Computed values

Calculations on half-Heusler TiPtGe (uniaxial strain ∥ [111]: -1%) with DFT-PBEsol yield an energy relative to the unstrained structure of 1.311 meV per atom and an axial stress under uniaxial loading (tensile positive) of -2.235 GPa.
With MACE-MPA-0 (machine-learned potential), we obtain for trigonal Ti₃Si₅C₈ (space group P3m1) (+2% biaxial strain parallel to (112̄0), zero out-of-plane strain) an energy relative to the unstrained structure of 10.79 meV per atom and a half-trace of the in-plane stress tensor (compression negative) of 7.117 GPa.
Calculations on B-tantalum pentoxide (-0.5% isotropic strain within the (001) plane) with r²SCAN+SOC yield an energy relative to the unstrained structure of 0.552 meV per atom and a half-trace of the in-plane stress tensor (compression negative) of -1.483 GPa.
With DFT-PBEsol, we obtain for tetragonal MgZnO₂ (space group P4̄m2) (-4.5% isotropic strain within the (001) plane) an energy relative to the unstrained structure of 18.08 meV per atom and a half-trace of the in-plane stress tensor (compression negative) of -5.533 GPa.
Calculations on monoclinic Sr₂RuFeO₆ (space group C2/m) (uniaxial strain ∥ [100]: -0.5%) with DFT-PBEsol (remark: doubtful) yield an energy relative to the unstrained structure of 0.081 meV per atom and an axial stress under uniaxial loading (tensile positive) of -0.930 GPa.
Calculations on monoclinic Zn₅SeTe₄ (space group Cm) (uniaxial strain ∥ [001]: +1%) with Stillinger-Weber (force field) yield an energy relative to the unstrained structure of 0.644 meV per atom and an axial stress under uniaxial loading (tensile positive) of 0.748 GPa.
Calculations on h-BN-type magnesium oxide (+1.5% biaxial strain parallel to (112̄0), zero out-of-plane strain) with rigid-ion Morse (force field) yield an energy relative to the unstrained structure of 4.454 meV per atom and a half-trace of the in-plane stress tensor (compression negative) of 4.065 GPa.
With DFT-r2SCAN, we obtain for orthorhombic In₃Al₂P₄Sb (space group Imm2) (uniaxial strain ∥ [100]: -1.6%) an energy relative to the unstrained structure of 2.075 meV per atom and an axial stress under uniaxial loading (tensile positive) of -1.658 GPa.
Calculations on open-framework Si (Si24) (space group Cmcm) (+1% biaxial strain in the (010) plane, other dimensions held) with GFN1-xTB (tight binding) yield an energy relative to the unstrained structure of 2.301 meV per atom and a half-trace of the in-plane stress tensor (compression negative) of 1.502 GPa.
Calculations on TaNbAs2 (space group Imm2) (-1.2% biaxial strain in the (001) plane) with DFT-PBEsol yield an energy relative to the unstrained structure of 5.235 meV per atom and a half-trace of the in-plane stress tensor (compression negative) of -3.949 GPa.
Calculations on Ca4AsSbO (space group I4mm) (+1.6% biaxial strain in the (100) plane) with MACE-MPA-0 (machine-learned potential) yield an energy relative to the unstrained structure of 3.703 meV per atom and a half-trace of the in-plane stress tensor (compression negative) of 1.466 GPa.
Calculations on tetragonal Ca₂Cu₂ZnO₂S₂ (space group I4/mmm) (+3% isotropic strain within the (100) plane) with SevenNet-l3i5+D3(BJ) (machine-learned potential) yield an energy relative to the unstrained structure of 12.46 meV per atom and a half-trace of the in-plane stress tensor (compression negative) of 4.441 GPa.
With MACE-MPA-0 (machine-learned potential), we obtain for Sc2Ni9Ga (space group P4/mmm) (-2.4% biaxial strain in the (001) plane) an energy relative to the unstrained structure of 9.076 meV per atom and a half-trace of the in-plane stress tensor (compression negative) of -5.063 GPa.
Calculations on tetragonal CuAlSe₂ (copper aluminum diselenide) (space group P4₂/m) (+0.75% isotropic strain within the (001) plane) with DFT-r2SCAN yield an energy relative to the unstrained structure of 0.239 meV per atom and a half-trace of the in-plane stress tensor (compression negative) of 0.184 GPa.
With DFT-PBEsol, we obtain for Sn2Sb2Te3S2 (space group Cm) (-3% biaxial strain in the (100) plane) (remark: doubtful) an energy relative to the unstrained structure of 19.28 meV per atom.
With DFT-r2SCAN, we obtain for orthorhombic In₂Al₂NP₃ (space group Pmm2) (uniaxial strain ∥ [010]: -3%) an energy relative to the unstrained structure of 8.237 meV per atom and an axial stress under uniaxial loading (tensile positive) of -4.470 GPa.